Calculated properties

tetragonal Li$_2$Au$_4$Y in I4/mmm by PET-OMAD-S (machine-learned potential) → polycrystalline shear modulus in the Voigt-Reuss-Hill approximation 22.91 GPa, E$_{Hill}$ 63.42 GPa, c$_{11}$ 120.8 GPa, c$_{12}$ 82.39 GPa, c$_{13}$ 59.91 GPa, c$_{33}$ 180.6 GPa
cubic Tl$_2$SBr$_6$ in Fm$\bar{3}$m by DFT (LDA) → polycrystalline shear modulus in the Voigt-Reuss-Hill approximation 12.37 GPa, E$_{Hill}$ 32.53 GPa, c$_{11}$ 39.73 GPa, c$_{12}$ 24.01 GPa, c$_{44}$ 16.77 GPa, highest Γ-point phonon frequency of the simulation cell 312.8 cm⁻¹
W2Mo2Ge3Si5 in P4mm by SevenNet-l3i5 (machine-learned potential) → polycrystalline shear modulus in the Voigt-Reuss-Hill approximation 93.88 GPa, E$_{Hill}$ 246.4 GPa, c$_{11}$ 368.0 GPa, c$_{12}$ 156.6 GPa, c$_{13}$ 104.8 GPa, c$_{33}$ 511.8 GPa
tetragonal HfTi$_2$Sb in P4/mmm by MACE-MPA-0 (machine-learned potential) → polycrystalline shear modulus in the Voigt-Reuss-Hill approximation 55.23 GPa, E$_{Hill}$ 143.9 GPa, c$_{11}$ 156.6 GPa, c$_{12}$ 105.4 GPa, c$_{13}$ 90.00 GPa, c$_{33}$ 215.0 GPa
FrFeF6 in R-3 by DFT-PBEsol → polycrystalline shear modulus in the Voigt-Reuss-Hill approximation 5.03 GPa, E$_{Hill}$ 12.81 GPa, c$_{11}$ 17.37 GPa, c$_{12}$ 3.96 GPa, c$_{13}$ 4.01 GPa, c$_{33}$ 28.62 GPa
tetragonal SnZr$_2$HfO$_8$ in P$\bar{4}$2m by MACE-MPA-0 (machine-learned potential) → polycrystalline shear modulus in the Voigt-Reuss-Hill approximation 42.23 GPa, E$_{Hill}$ 119.1 GPa, highest Γ-point phonon frequency of the simulation cell 712.7 cm⁻¹, excess enthalpy over a mechanical mixture of P$\bar{4}$3m Zr$_3$SnO$_8$ and P$\bar{4}$3m Hf$_3$SnO$_8$ 1.917 meV per atom, Hill-averaged Poisson ratio 0.410, aggregate compressional wave velocity V$_P$ 6.161 km/s
tetragonal Ni$_4$PdPt$_3$ in P4mm by PET-OMat-S (machine-learned potential) → polycrystalline shear modulus in the Voigt-Reuss-Hill approximation 78.55 GPa, E$_{Hill}$ 209.0 GPa, c$_{11}$ 328.1 GPa, c$_{12}$ 138.3 GPa, c$_{13}$ 171.3 GPa, c$_{33}$ 239.6 GPa
tetragonal Ni$_2$Pd$_9$Se in P4/mmm by MACE-MPA-0 (machine-learned potential) → polycrystalline shear modulus in the Voigt-Reuss-Hill approximation 41.10 GPa, E$_{Hill}$ 112.6 GPa, c$_{11}$ 181.6 GPa, c$_{12}$ 130.3 GPa, c$_{13}$ 125.9 GPa, c$_{33}$ 171.3 GPa
tetragonal WOCl$_4$ in I4 by vdW-DF3-opt1 → polycrystalline shear modulus in the Voigt-Reuss-Hill approximation 12.01 GPa, E$_{Hill}$ 29.50 GPa, c$_{11}$ 20.20 GPa, c$_{12}$ 10.75 GPa, c$_{13}$ 9.48 GPa
tetragonal Pt$_5$Pd$_4$Co$_4$ in I4/m by EAM (force field) → polycrystalline shear modulus in the Voigt-Reuss-Hill approximation 71.15 GPa, E$_{Hill}$ 194.9 GPa, c$_{11}$ 311.1 GPa, c$_{12}$ 210.9 GPa, c$_{13}$ 222.4 GPa, c$_{33}$ 315.1 GPa
orthorhombic In$_3$AlPAsSb$_2$ in Amm2 by DFT-r2SCAN → polycrystalline shear modulus in the Voigt-Reuss-Hill approximation 28.55 GPa, E$_{Hill}$ 72.98 GPa, excess enthalpy over a mechanical mixture of Amm2 Al$_4$PAsSb$_2$ and Amm2 In$_4$PAsSb$_2$ 19.79 meV per atom, Hill-averaged Poisson ratio 0.278, calculated Vickers hardness (empirical relation) 4.311 GPa, aggregate compressional wave velocity V$_P$ 4.277 km/s
rhombohedral WMo$_3$O$_6$ in R3 by DFT-PBEsol → polycrystalline shear modulus in the Voigt-Reuss-Hill approximation 174.4 GPa, E$_{Hill}$ 438.5 GPa, highest Γ-point phonon frequency of the simulation cell 726.4 cm⁻¹, excess enthalpy over a mechanical mixture of R$\bar{3}$c Mo$_2$O$_3$ and R$\bar{3}$c W$_2$O$_3$ -7.088 meV per atom, Hill-averaged Poisson ratio 0.257, aggregate compressional wave velocity V$_P$ 7.652 km/s
AuAgSn2 in P21/m by PET-OMat-S (machine-learned potential) → polycrystalline shear modulus in the Voigt-Reuss-Hill approximation 14.52 GPa, E$_{Hill}$ 40.55 GPa, Hill-averaged Poisson ratio 0.397, aggregate compressional wave velocity V$_P$ 2.923 km/s, v$_t$ (polycrystal) 1.210 km/s, elastic-constant Debye temperature T$_D$ 143.9 K
orthorhombic CuIrAgNb in Pmmm by PET-MAD-S 1.6 (machine-learned potential) → polycrystalline shear modulus in the Voigt-Reuss-Hill approximation 32.54 GPa, E$_{Hill}$ 91.53 GPa, highest Γ-point phonon frequency of the simulation cell 201.6 cm⁻¹, Hill-averaged Poisson ratio 0.406, aggregate compressional wave velocity V$_P$ 4.100 km/s, v$_t$ (polycrystal) 1.628 km/s
rhombohedral AuCs$_2$Br in R$\bar{3}$m by SevenNet-0 (machine-learned potential) → polycrystalline shear modulus in the Voigt-Reuss-Hill approximation 2.05 GPa, E$_{Hill}$ 5.72 GPa, c$_{11}$ 13.49 GPa, c$_{12}$ 7.35 GPa, c$_{13}$ 8.73 GPa, c$_{33}$ 8.64 GPa
tetragonal GaIr$_2$Sc$_3$ in P4/mmm by PET-OMAD-S (machine-learned potential) → polycrystalline shear modulus in the Voigt-Reuss-Hill approximation 32.48 GPa, E$_{Hill}$ 89.69 GPa, c$_{11}$ 140.5 GPa, c$_{12}$ 135.9 GPa, c$_{13}$ 108.9 GPa, c$_{33}$ 144.1 GPa